Simulation summary

Task: estimate the r2SCAN meta-GGA result for La5IrGe2N [Cmc21, no. 36].
Answer: calculated band gap 0.0 eV

Q: What does HSE06 hybrid DFT give for Na3AgU2Se6 [C2/m, no. 12]?
A: The calculated band gap is 2.0 eV.

Task: estimate the HSE06 hybrid DFT result for pyrochlore Bi2Sn2O7.
Answer: calculated band gap 3.8 eV
Experiment gives Bi2Sn2O7 (phase not stated) an optical gap of 2.75 eV (Tauc plot, hydrothermal powder, UV-vis diffuse reflectance).

Task: estimate the r2SCAN meta-GGA result for Mg2HfIn3 [Cmmm, no. 65].
Answer: calculated band gap 0.0 eV

Q: What does HSE06 hybrid DFT give for Cd2ScPd3 [P4/mmm, no. 123]?
A: The calculated band gap is 0.0 eV.

Q: What does r2SCAN meta-GGA give for AgInMo2O8 [C2, no. 5]?
A: The calculated band gap is 0.0 eV.
In the lab, AgInMo2O8 (phase not stated) shows an optical gap of 2.25 eV (powder, nanostructure, hydrothermal nanosheets, from absorption edge, UV-vis diffuse reflectance).

Q: What does HSE06 hybrid DFT give for Co3F8·2H2O [P-1]?
A: The calculated band gap is 1.9 eV.

Task: estimate the an optimally tuned hybrid with spin-orbit coupling result for ZnAlAsSe [R3m].
Answer: calculated band gap 2.7 eV

Q: What does r2SCAN meta-GGA give for RbNaMgCdBi2 [Pmm2, no. 25] (remark: doubtful: the gap is so narrow that the bands may be crossed or inverted)?
A: The calculated band gap is 0.1 eV.

Q: What does DD-r2SCANH with spin-orbit coupling give for LaGaTe2 [R-3m, no. 166]?
A: The calculated band gap is 1.1 eV.

Q: What does HSE06 hybrid DFT give for NiCN2 [P63/mmc, no. 194]?
A: The calculated band gap is 3.3 eV.

Q: What does HSE06 hybrid DFT give for PAs3Te6 [P21/m] (remark: doubtful)?
A: The calculated band gap is 0.3 eV.